{"compound": "orthorhombic PtO2", "space_group": "#60", "system": "no spin", "method": "r2SCAN meta-GGA", "mass density [g/cc]": 11.72, "cohesive energy (E_coh) [eV/atom]": 4.38, "lab value": "PtO2 (P-3m1): density 10.2 g/cm³"}
{"compound": "Nb4SiTe4", "space_group": "Pbam", "method": "r2SCAN+rVV10", "K0 [GPa]": 30}
{"compound": "monoclinic Sc2CoSi2", "space_group": "#12", "method": "r2SCAN meta-GGA", "electric field gradient (EFG) Vzz at cobalt nuclei [×10²¹ V/m²]": 4.40, "Co quadrupolar asymmetry parameter ηQ": 0.77, "magnitude of CQ(Co) [MHz]": 44.7, "highest Co NQR frequency [MHz]": 8.96}
{"compound": "hexagonal Ti4GaC2Se", "space_group": "#187", "method": "HSEsol", "average DOS within approximately ±0.2 eV of the Fermi level [states/eV per atom]": 0.188}
{"compound": "monoclinic Y10PN", "space_group": "#10", "method": "SG4", "atomic volume [Å3/atom]": 27.9}
{"compound": "1T-HfS2", "space_group": "#164", "system": "+1.5% biaxial strain in the (0001) plane, other dimensions held", "method": "rev-vdW-DF2", "lowest optical-branch frequency at the BZ center (negative for an imaginary mode) [1/cm]": 148.8}
{"compound": "rhombohedral Mn2TiSnO6", "space_group": "#146", "method": "r2SCAN+U", "distance to the convex hull [meV atom⁻¹]": 39, "mass density [g/cc]": 5.50, "formation energy with SOC [eV/atom]": -2.369}
{"compound": "tetragonal RbBaNpS4", "space_group": "#107", "method": "r2SCAN+rVV10", "hole effective mass in the ab plane [m_0]": 3.1, "mh* (∥ c) [m_0]": 24}